Simulation summary

formula & space group & functional & result & experimental value \\
\hline
Pb2CuO2IBr & No. 8 & HSE06 & max abs(m) in Cu atomic spheres 0.65 Bohr magnetons & - \\
Ra2MnPuO6 & Fmmm & HSE06 & max abs(m) in Mn atomic spheres 3.31 Bohr magnetons; max abs(m) in Pu atomic spheres 2.81 Bohr magnetons; max abs(m) in O atomic spheres 0.13 Bohr magnetons & - \\
lammerite (Cu3(AsO4)2) & P21/c & HSE06 & max abs(m) in Cu atomic spheres 0.77 Bohr magnetons & - \\
Tutton salt Cs2Mn(SeO4)2·6H2O & - & HSE06 & max abs(m) in Mn atomic spheres 4.30 Bohr magnetons & - \\
CsRbAuF6 & No. 8 & HSE06 & max abs(m) in Au atomic spheres 0.40 Bohr magnetons; max abs(m) in F atomic spheres 0.23 Bohr magnetons & - \\
KMn(SO4)2 & No. 2 & HSE06 & max abs(m) in Mn atomic spheres 3.36 Bohr magnetons & - \\
sekaninaite (Fe2Al4Si5O18) & - & HSE06 & max abs(m) in Fe atomic spheres 3.53 Bohr magnetons & - \\
BaAlF6 & No. 166 & HSE06 & max abs(m) in F atomic spheres 0.16 Bohr magnetons & - \\
CoHPO3·H2O & Pca21 & HSE06 & max abs(m) in Co atomic spheres 2.65 Bohr magnetons & - \\
BaMn(CO3)2 & R-3 & HSE06 & max abs(m) in Mn atomic spheres 4.29 Bohr magnetons & - \\
InTiVF6 & No. 15 & HSE06 & max abs(m) in V atomic spheres 2.28 Bohr magnetons; max abs(m) in Ti atomic spheres 0.73 Bohr magnetons & - \\
TlMnBr2Cl & P4/mmm & HSE06 & max abs(m) in Mn atomic spheres 4.40 Bohr magnetons & - \\
KTlAgBr6 & No. 5 & HSE06 & max abs(m) in Ag atomic spheres 0.33 Bohr magnetons; max abs(m) in Br atomic spheres 0.13 Bohr magnetons & - \\
YbFe(OH)2Cl2 & Cm & HSE06 & max abs(m) in Fe atomic spheres 3.53 Bohr magnetons & - \\
Cs3RbCr2Br9 & P-3m1 & HSE06 & max abs(m) in Cr atomic spheres 3.27 Bohr magnetons & - \\
KCa(CO3)2 & No. 15 & HSE06 & max abs(m) in O atomic spheres 0.12 Bohr magnetons & - \\
MnCrTiO6 & No. 102 & HSE06 & max abs(m) in Mn atomic spheres 2.65 Bohr magnetons; max abs(m) in Cr atomic spheres 1.73 Bohr magnetons & - \\
Cs2Pt3PaO12 & No. 166 & HSE06 & max abs(m) in Pt atomic spheres 0.41 Bohr magnetons; max abs(m) in O atomic spheres 0.36 Bohr magnetons & - \\
Ce5ThN6 & C2/m & HSE06 & max abs(m) in Ce atomic spheres 0.90 Bohr magnetons & - \\
Cu3NiTi8S16 & No. 160 & HSE06 & max abs(m) in Ni atomic spheres 0.91 Bohr magnetons; max abs(m) in Ti atomic spheres 0.55 Bohr magnetons & - \\
(NH4)2Co[B6O7(OH)6]2·4H2O & No. 2 & HSE06 & max abs(m) in Co atomic spheres 2.65 Bohr magnetons & - \\
HTT lanthanum copper oxide & - & HSE06 & max abs(m) in Cu atomic spheres 0.68 Bohr magnetons & La2CuO4 (Cmce): ordered moment 0.5 μB (for Cu, approximate value) \\
Sr3Co2RuO9 & No. 1 & HSE06 & max abs(m) in Co atomic spheres 2.92 Bohr magnetons; max abs(m) in Ru atomic spheres 1.04 Bohr magnetons; max abs(m) in O atomic spheres 0.20 Bohr magnetons & - \\
SrMnInCl5 & No. 15 & HSE06 & max abs(m) in Mn atomic spheres 4.36 Bohr magnetons & - \\